[r²SCAN] Cu2TiAl [Fm-3m]: volumetric mass density = 6.27 g/cm3, formation energy with respect to competing phases = -21 meV/atom, cohesive energy (E_coh) = 4.35 eV atom⁻¹, density of states at the Fermi level = 0.40 per eV per atom
[r²SCAN+rVV10] Na2AgAsCl6 [R3]: volumetric mass density = 3.09 g/cm3, formation energy with respect to competing phases = 51 meV/atom, cohesive energy (E_coh) = 2.94 eV atom⁻¹